{"compound": "hexagonal HfB2 (10-11) surface", "system": "19.2 Å thick", "method": "DFT-HSE06", "WF [eV]": 4.3, "lab value": "HfB2 (P6/mmm): work function = 3.85 eV"}
{"compound": "Mg5TiIr6", "system": "(001)-oriented slab, thickness ≈ 13 Å, indexed as {110} in the underlying cubic cell, Zn substituted for the outermost Mg", "method": "DFT-PBEsol", "WF [eV]": 4.5}
{"compound": "Ti2NbBi (001) surface", "space_group": "P4/mmm, tetragonal", "system": "Ti termination above Nb", "method": "DFT-r2SCAN", "WF [eV]": 3.5}